First-principles data

Be1 Pt1 Sr1 in P2₁3 by a learned potential, harmonic, at constant volume, on a structure that the potential relaxed and DFT didn't → harmonic heat capacity at 298 K by a learned potential 67.2 J/(mol K)
PtSiSb in P21/c, element: Sb by a learned potential, harmonic, at constant volume, on a structure that the potential relaxed and DFT didn't → harmonic heat capacity at 298 K by a learned potential 67.8 J/(mol K)
zinc-blende GaAs in F-43m by PET-OMAD-S (machine-learned potential) → direction-averaged CLTE at 300 K 6.406 10⁻⁶/K, thermodynamic Grüneisen parameter γ_th at 300 K 0.716, heat capacity at constant pressure (300 K) 46.88 J/(mol K), absolute entropy at 298.15 K 67.52 J/(mol K) [experimental value: linear thermal expansion coefficient = 5.7 10⁻⁶/K (293 to 473 K), Grüneisen parameter = 0.75 (high-temperature value, thermal expansion), heat capacity = 50.6 J/(mol K) (zincblende, 300 K), standard entropy = 64.2 J/(mol K) (298 K)]
Ge2 La1 Ru2 in I4/mmm, element: Ge by r2SCAN, harmonic → high-to-low edge ratio of the lowest-lying vibrational band gap at the r2SCAN level (1 if no gap opens) 1.07, r2SCAN-calculated energy of zero-point motion 31.7 meV atom⁻¹, r²SCAN-calculated S_vib at 298 K 166.0 J/(mol K), Ge phonon band center from r2SCAN 201 1/cm, r²SCAN average force constant of germanium 192 N/m, 1D u_rms(Ge) at 0 K (r2SCAN) 0.0374 angstrom
ordered Cs₀.₅Rb₀.₅I in P4/mmm by GGA-PBEsol → direction-averaged CLTE at 300 K 41.69 10⁻⁶/K, thermodynamic Grüneisen parameter γ_th at 300 K 1.657, heat capacity at constant pressure (300 K) 52.70 J/(mol K), absolute entropy at 298.15 K 123.54 J/(mol K)
As1 Li3 in P6₃/mmc by PET-OMAD-S (machine-learned potential) → absolute entropy at 298.15 K 94.44 J/(mol K)
La1 Na1 O2 in Fd3̄m by PBEsol, quasi-harmonic to first order, at constant pressure, with the electrons' part, if any → isobaric heat capacity C_p at 300 K (PBEsol) 92.8 J/(mol K)
Sr2Sb in I4/mmm by r2SCAN, harmonic, at constant volume → C_v (r2SCAN, harmonic, T = 298 K) 73.5 J/(mol K)
rock-salt LiCl, external pressure of 5 GPa by GGA-PBE → direction-averaged CLTE at 300 K 25.99 10⁻⁶/K, thermodynamic Grüneisen parameter γ_th at 300 K 1.651, heat capacity at constant pressure (300 K) 46.52 J/(mol K), absolute entropy at 298.15 K 51.54 J/(mol K) [experimental value: LiCl (Fm-3m) at ambient pressure: Grüneisen parameter = 1.54 (expansion), heat capacity = 48.03 J/(mol K) (298.15 K); LiCl (NaCl structure, Fm-3m) at ambient pressure: linear thermal expansion coefficient = 43.7 10⁻⁶/K (300 K, dilatometer); LiCl (NaCl type, Fm-3m) at ambient pressure: standard entropy = 59.29 J/(mol K) (298 K)]
Li7AlTa2O10 in P-1 by r2SCAN, harmonic → high-to-low edge ratio of the lowest-lying vibrational band gap at the r2SCAN level (1 if no gap opens) 1, r2SCAN-calculated energy of zero-point motion 74.1 meV atom⁻¹, r²SCAN-calculated S_vib at 298 K 310 J/(mol K)
hcp Tc by PET-OMAD-S (machine-learned potential) → absolute entropy at 298.15 K 32.48 J/(mol K)
Sn1 Ti2 in P6₃/mmc by GGA-PBEsol → absolute entropy at 298.15 K 95.34 J/(mol K)